K2HgSnPo4 (space group I-42m); r2SCAN+rVV10 shifted to the HSE06 gap; computed optical absorption onset relative to Eg 0.54 eV; photon energy hν at the 10 per micron onset of direct absorption 1.61 eV; direct absorption coefficient at 589 nm 43 per μm; ideal PCE at 0.5 μm absorber thickness (direct transitions only) 8.3 %
C10H22O4 (space group P21/c, No. 14); r2SCAN+rVV10; stiffness coefficient c11 23.8 GPa; stiffness coefficient c12 10.2 GPa; stiffness coefficient c13 9.9 GPa; stiffness coefficient c22 54.2 GPa; stiffness coefficient c23 11.4 GPa; stiffness coefficient c33 23.9 GPa